Computed values

| Crystal | Space group | Case | measured | Method | Remark | Result |
|---|---|---|---|---|---|---|
| amorphous Hf2Si2O5N2 | - | Si on O's site | - | HSE | this method failed its lab check in oxides; a learned potential made the glass | SD of the (+2/-1) level above E<sub>V</sub> over sites 0.19 eV |
| AgMg<sub>3</sub>Y<sub>3</sub>Zn<sub>2</sub> | P-62m | - | - | r²SCAN | - | N_4d(E<sub>F</sub>) of Y in states/(eV·Y atom) 1.56; N_4d(E<sub>F</sub>) of Ag in states/(eV·Ag atom) 0.028; N_3d(E<sub>F</sub>) of Zn in states/(eV·Zn atom) 0.014 |
| sodium disulfide | R3m | - | - | HSE | - | computed VBM–CBM gap 2.3 eV |
| As<sub>2</sub>Ge<sub>2</sub>Te<sub>5</sub> | P-3m1 | substitutional In impurity at the Te site (next to 3 As), sublattice concentration 1/20 | - | r²SCAN+rVV10 | - | substitution energy -0.1 eV |
| orthorhombic ScAlN<sub>2</sub> (010) [wurtzite (10-10)] with an InSe (0001) [P6<sub>3</sub>/mmc] overlayer | - | - | - | r²SCAN+rVV10 | - | ideal work of separation 0.63 J m⁻²; minimum interfacial distance 3.04 Å; interface dipole 0.63 eV |
| a-La<sub>24.4</sub>Y<sub>10.9</sub>Al<sub>10</sub>O<sub>28.5</sub>N<sub>26.3</sub> | - | - | - | r²SCAN+rVV10 | a learned potential made the glass | Cahill-Pohl minimum thermal conductivity at 300 K 0.74 W/m-K; Cahill minimum lattice thermal conductivity κ<sub>min</sub> at high temperature 0.81 W/m-K; compressional wave velocity 4.70 km/s; transverse sound velocity 2.36 km/s |
| Suzuki-type Cl<sub>8</sub>Li<sub>6</sub>Mg | - | - | - | r²SCAN | - | mean atomic volume 18 Å^3/atom |
| calcium pyroniobate | C2/m | - | - | MACE-MPA-0 (machine-learned potential) | - | Voigt–Reuss–Hill shear modulus 24.37 GPa; Young's modulus (Voigt–Reuss–Hill average) 66.03 GPa; Poisson's ratio ν<sub>H</sub> in the Hill approximation 0.355; polycrystalline longitudinal sound velocity 5.625 km/s; polycrystalline transverse sound velocity 2.668 km/s; θ<sub>D</sub> from elastic constants 349.9 K |
| B3As2Sb | P3m1 | -1.5% biaxial strain in the (10-10) plane | - | r²SCAN | - | lowest q = 0 optical phonon frequency ν<sub>opt</sub> (minus sign if imaginary) 101.8 cm⁻¹; directionally averaged lattice thermal conductivity κ<sub>L</sub> at 300 K 351.6 W/m-K; κ<sub>L</sub> perpendicular to c at 300 K 425.6 W/m-K; κ<sub>L</sub>,c(300 K) 203.6 W/m-K; average lattice thermal conductivity of the isotopically pure crystal at 300 K 425.0 W/m-K |
| IrNTi<sub>3</sub> | Cmcm | - | - | GGA-PBEsol | - | K<sub>0</sub> 221 GPa |
| hexagonal MoSe<sub>2</sub> (0001) with a tetragonal WSi<sub>2</sub> (110) overlayer | - | - | - | r²SCAN+rVV10 | this method failed a lab check: work of separation | ideal work of separation 0.71 J m⁻² |
| alumina | P1 | - | Al2O3 (alumina): density 3.9 g/cm³; Al2O3 (rhombohedral, R-3c): cohesive energy 6.38 eV per atom (atomization enthalpy at 298 K, thermochemical cycle) | r²SCAN | - | energy above hull (E<sub>hull</sub>) 97 meV atom⁻¹; cohesion energy 6.35 eV/atom; crystal density 3.48 g/cm^3 |
| Ca<sub>2</sub>LaPaSe<sub>6</sub> | R3 | - | - | HSE | - | computed direct gap E<sub>g</sub>^dir 2.87 eV; computed band gap in the presence of spin-orbit coupling 2.63 eV; computed E<sub>g</sub>^dir (with SOC) 2.63 eV |
| V5Cr4Ru | R-3m | - | - | r²SCAN | - | crystal density 7.27 g/cm^3; energy relative to the most stable decomposition products 37 meV atom⁻¹; cohesion energy 4.48 eV/atom; DOS at the Fermi level 0.64 per eV per atom |
| AuCuRb<sub>2</sub>Se<sub>2</sub> | C2/m | - | - | GGA-PBEsol | - | lowest q = 0 optical phonon frequency ν<sub>opt</sub> (minus sign if imaginary) 24.41 cm⁻¹; direction-averaged optical dielectric constant 5.130; direction-averaged n(0) 2.265 |
| Na3Mg2RuO6 | C2/m | - | - | r²SCAN | - | elastic stiffness C44 61.1 GPa; elastic stiffness C55 62.3 GPa; elastic stiffness C66 92.1 GPa; elastic stiffness C15 -3.2 GPa; elastic stiffness C25 5.3 GPa; elastic stiffness C35 0.6 GPa |
| Co<sub>5</sub>Sc<sub>6</sub>Zn | Immm | - | - | r²SCAN | - | n(Sc 3d) per atom summed over filled states 2.0; occupied Sc 3d band centre relative to E<sub>F</sub> -1.73 eV; n(Co 3d) per atom summed over filled states 7.9; occupied Co 3d band centre relative to E<sub>F</sub> -1.86 eV; n(Zn 3d) per atom summed over filled states 9.9; occupied Zn 3d band centre relative to E<sub>F</sub> -7.34 eV |
| Zn2Si2As3P | C2 | interstitial H, in the growth that favours it most | - | r²SCAN with HSE06 band edges | - | ΔE<sub>f</sub>(q = +1) with the Fermi energy at the VBM 0.96 eV; ΔE<sub>f</sub>(q = -1) with the Fermi energy at the VBM 2.84 eV |
| SrAs2O6 | C2/c | - | - | r²SCAN | - | m<sub>e</sub>* (DOS) 0.48 m₀; effective density of states for electrons at T = 300 K 8.4e+18 cm^-3; energy separation to the next conduction band 1.51 eV; hole effective mass 2.2 m₀; valence band DOS mass 3.6 m₀; 300 K effective density of valence-band states N<sub>V</sub> 1.7e+20 cm^-3 |
| CoHf<sub>2</sub>Zr | Cmc2<sub>1</sub> | -2.4% uniaxial strain parallel to [100] | - | r²SCAN | - | distance from zirconium to the furthest atom in its first coordination sphere 2.559 Å; avg. transverse strain ε<sub>T</sub> 0.815 % |
| BiMg<sub>6</sub>Sn<sub>5</sub> | Immm | - | - | r²SCAN | - | elastic stiffness C44 4.9 GPa; elastic stiffness C55 11.0 GPa; elastic stiffness C66 13.6 GPa |
| silver gallium telluride | I-42d | temperature: 300 | thermal conductivity 1 W/(m K) (chalcopyrite, 300 K) | Boltzmann equation in PET-MAD, on a structure that the potential relaxed and DFT didn't | - | coherence (tunnelling) conductivity normalised to total κ<sub>L</sub> at 300 K (BTE, MLIP force constants) 3.40 %; 4ph share of the total scattering rate of heat-carrying phonons at 300 K (phonon BTE with an ML potential) 20.9 %; Λ at κ<sub>cum</sub>/κ<sub>L</sub> = 0.5 (MLP-based phonon BTE, 300 K) 99.1 nm; lattice thermal conductivity along the a axis at 300 K from the Boltzmann transport equation with a machine learning interatomic potential 2.42 W/m-K; κ<sub>lat</sub> along the b axis at 300 K from the phonon Boltzmann equation with a machine-learned potential 2.42 W/m-K; c-axis lattice thermal conductivity at 300 K from the Boltzmann transport equation with a machine-learned potential 2.33 W/m-K |
| (1 1 0)-oriented MoRh<sub>2</sub>Zn surface | P4/mmm | 7.9-Å-thick slab | - | HSE | - | electronic density of states near the Fermi level (within about 0.2 eV) 0.404 states/eV per atom |
| Ag<sub>2</sub>BeSe<sub>4</sub>Sn | I-4 | neutral missing Sn atom, Sn-rich limit | - | r²SCAN+rVV10 | ends as another defect, in which one Be atom has moved into the empty site | E<sub>f</sub> 3.6 eV |
| BaMnO<sub>24</sub>Sr<sub>7</sub>Ti<sub>7</sub> | R3m | at 300 kelvin | - | r²SCAN+U | - | phononic part of the thermal conductivity 5.1 W/m-K; lattice thermal conductivity κ<sub>pure</sub> of isotopically pure material 5.1 W/m-K; lattice thermal conductivity at a crystallite size of 100 nm 4.9 W/m-K; lattice thermal diffusivity 1.8 mm²/s; isochoric heat capacity Cv 2.78 MJ/(m³ K); heat-capacity-weighted anharmonic linewidth-to-frequency ratio in percent 4.3 |
| AuLa<sub>2</sub>Rh<sub>2</sub> | Cmmm | - | - | PBEsol+SOC | - | Drude plasma frequency 3.4 eV; Fermi-surface rms of the electron group velocity 0.36 ×10⁶ m/s; electron–phonon coupling-weighted log-average phonon energy ħω_log 8.5 meV; Allen–Dynes root-mean-square phonon frequency ω<sub>2</sub> 10 meV; EPC constant λ × second moment of the phonon energy ⟨ω²⟩ 83 meV²; energy below which phonons contribute 50% of the EPC constant λ 8.9 meV |
| silver metaborate | I-42d | - | - | LDA | - | direction-averaged optical dielectric constant 4.884; direction-averaged n(0) 2.210 |
| ZrTiO4 | P2/c | holes | - | r²SCAN+SOC | - | 600 K Seebeck coefficient when doped to 1e+18 carriers per cubic centimeter 797 μV/K; 600 K Seebeck coefficient when doped to 1e+19 carriers per cubic centimeter 599 μV/K; 600 K Seebeck coefficient when doped to 1e+20 carriers per cubic centimeter 403 μV/K; 600 K Seebeck coefficient when doped to 1e+21 carriers per cubic centimeter 222 μV/K |
| TaTe<sub>6</sub>V<sub>2</sub> | C2/m | - | - | r²SCAN+rVV10 | - | mean atoms-in-molecules (AIM) charge on Ta 1.39 e; mean atoms-in-molecules (AIM) charge on V 1.14 e; mean atoms-in-molecules (AIM) charge on Te -0.61 e |
| LuSe<sub>2</sub> | C2/m | - | - | MVS | - | computed VBM–CBM gap 1.4 eV |
| Ag<sub>2</sub>CeTe<sub>4</sub>Tl<sub>2</sub> | C2/m | - | - | r²SCAN+rVV10 | - | hole mass along the b-axis 0.33 m₀; m* of holes at 4° from the a-axis 1.7 m₀; hole effective mass at 4° from the normal to the ab plane 3.8 m₀ |
| F<sub>4</sub>O<sub>2</sub>OsRb<sub>2</sub> | C2/m | - | - | r²SCAN | - | lowest q = 0 optical phonon frequency ν<sub>opt</sub> (minus sign if imaginary) 69.55 cm⁻¹; direction-averaged optical dielectric constant 2.546; direction-averaged n(0) 1.596 |